Calculated properties

- hexagonal CaMgGa in #189: r²SCAN formation energy from the elements -0.4 eV atom⁻¹
- monoclinic SCl4 in #12: r²SCAN+D4 formation energy from the elements -0.3 eV atom⁻¹
- rhombohedral Ti3Co5Ni15P6 in #160: r²SCAN formation energy from the elements -0.5 eV atom⁻¹
- orthorhombic CsKNiAs2 in #63: r²SCAN formation energy from the elements -0.6 eV atom⁻¹
- LuAgPb in F-43m: r²SCAN formation energy from the elements -0.4 eV atom⁻¹
- NaRe3O9 in P4/mmm: r²SCAN formation energy from the elements -1.8 eV atom⁻¹
- anhydrite (CaSO4) in #63: GGA-PBEsol formation energy from the elements -2.3 eV atom⁻¹; vs measured: formation enthalpy -342.4 kcal/mol (anhydrite, 298 K)
- tetragonal Cd2Pb3 in #139: r²SCAN formation energy from the elements 0.0 eV atom⁻¹
- hexagonal LiRe2Rh3 in #187: r²SCAN formation energy from the elements -0.1 eV atom⁻¹
- Cu4BrCl3 in P-43m: GGA-PBEsol formation energy from the elements -0.4 eV atom⁻¹
- monoclinic NaSb in #14: GGA-PBE formation energy from the elements -0.3 eV atom⁻¹; vs measured: formation enthalpy -66.2 kJ/mol
- monoclinic CsFeF3 in #15: r²SCAN+U formation energy from the elements -2.8 eV atom⁻¹
- orthorhombic perovskite NaVF3: r²SCAN+U+rVV10 formation energy from the elements -3.0 eV atom⁻¹
- cubic Ca4S3O in #221: GGA-PBE formation energy from the elements -2.2 eV atom⁻¹
- tetragonal La2Ir5PbB2 in #127: r²SCAN formation energy from the elements -0.5 eV atom⁻¹
- hexagonal Laves phase ScRu2: r²SCAN formation energy from the elements -0.4 eV atom⁻¹